DFT results

Cu₃PSe₂S₂ (Pmn2₁) was studied in r²SCAN, where its largest longitudinal e equals 0.21 C/m², its largest longitudinal d equals 1.8 pC/N, its largest shear d equals 2.5 pC/N, its size of hydrostatic d equals 0.3 pC/N, its largest longitudinal g equals 16.8 mV m/N and its largest thickness coupling k2 equals 0.3 %.

Rb₂SiSe₂S (C2/m) was studied in r2SCAN+rVV10, where its energy of formation equals -1.2 eV per atom.